| formula | symmetry | case | method | midgap formation energy [eV] |
|---|---|---|---|---|
| CuAlTeS | Cc | Ho on Cu's site, in the growth that favours it most | r²SCAN with HSE06 band edges | 3.09 |